DFT results

r²SCAN predicts that Ta2WRh9 (space group No. 123) has a CIELAB lightness of 84, a CIELAB a* of 0.00, a b* coordinate in CIELAB colour space of -1 and a chroma (C*_ab) of 1.
r2SCAN+rVV10 gives Mg2Ga2Te5 (space group P-3m1) a convex hull distance ΔE_hull of 26 meV/atom, an atomisation energy per atom of 3.12 eV per atom, a density ρ of 5.14 g/cm³ and a formation energy E_f calculated with spin–orbit coupling (SOC) of -0.640 eV per atom.
r²SCAN predicts that K4Ru2H7P4O18 (space group No. 14) has a separation of the two highest valence bands in the VBM spin channel of 0.00 eV and a magnitude of the VBM offset between spin channels of 0.62 eV.
r²SCAN gives Y2CoGa4Ge2 (space group I4/mmm) a formation energy from the elements of -0.59 eV per atom.
r²SCAN gives La5AgGa2 (space group No. 140) a smallest gallium–gallium separation d_min of 2.56 Å, a minimum lanthanum–gallium bond distance d_min of 3.18 Å and a minimum lanthanum–silver bond distance d_min of 3.33 Å.
r2SCAN+rVV10 gives Hg11Ga4P4Cl16 (space group No. 12) a minimum gallium–chlorine bond distance d_min of 2.15 Å, a minimum mercury–phosphorus bond distance d_min of 2.37 Å and a smallest mercury–mercury separation d_min of 2.58 Å.
r²SCAN predicts that La2BeO4 (space group No. 122) has a mean atomic volume of 15.5 Å³ per atom.
r2SCAN+rVV10 gives YBrCl2 (space group No. 12) an EFG V_zz (Y) of -1.29 ×10²¹ V/m², an asymmetry parameter η of the Y EFG tensor of 0.92, an EFG V_zz (Br) of -9.16 ×10²¹ V/m², an asymmetry parameter η of the Br EFG tensor of 0.23, a magnitude of the Br quadrupole coupling constant of 68.4 MHz and a maximum bromine nuclear quadrupole resonance (NQR) frequency of 34.5 MHz.
r2SCAN+U+rVV10 gives Rb3AgMn2Br9 (space group No. 164) an on-site magnetic moment m_Ag of -0.16 Bohr magnetons and an on-site magnetic moment m_Mn of 4.39 Bohr magnetons.
PET-OMAD-S (machine-learned potential) predicts that the ZnGaAsS(11-20) surface (space group No. 160) (17.6 Å thick) has a surface formation energy of 0.54 J/m2.
r²SCAN predicts that LuRhIn (space group Pnma) has an unscreened plasma energy of the conduction electrons of 3.91 eV, a minimum Drude plasma frequency over polarization directions of 2.73 eV, a lowest volume plasmon energy E_p of 13.72 eV, a solar absorptance of an opaque sample of 41 %, a luminous transmittance of a 10 nm thick film of 25 % and a hyperbolic spectral bandwidth Δ(ħω) of 0.00 eV.
the study of a defect (r2SCAN, against HSE06's band edges) predicts that Sb on Ti's site in Zr3TiO8 (space group I-42m) has a ΔE_f of the defect at midgap under optimal growth conditions for its formation of -0.07 eV.
r2SCAN+rVV10 with HSE06 band edges gives the Ga (010)–SnO monolayer interface (remark: this method failed a lab check: a barrier's change between two contacts, against spectra) a φ_Bn of 1.64 eV and a φ_Bp of 2.35 eV.
GAM gives SiGe2 (space group No. 58) an electronic density of states near the Fermi level (within about 0.2 eV) of 0.384 states/eV per atom.
r2SCAN+rVV10 predicts that amorphous As16Se48S26Te10 (remark: a learned potential made the glass; this method failed its lab check; its conductivities tend to be low) has a diffuson thermal conductivity (Allen-Feldman) at 300 K of 0.134 W/m-K and a thermal diffusivity at 300 K of 0.103 mm²/s.
r²SCAN predicts that AgCd2AlS4 (space group I-42m) has a density ρ of 4.35 g/cm³, an energy relative to the most stable decomposition products of 0 meV/atom and an atomisation energy per atom of 3.41 eV per atom.